Computed values

monoclinic TlGdSiSe4 (space group #4) | r2SCAN+rVV10 | volume 27 Å³/atom
hexagonal Zr5In3 (space group #193), point defect V_In×, 32-atom cell | HSE06 | density of states within about 0.4 eV of the Fermi level 0.743 states/eV per atom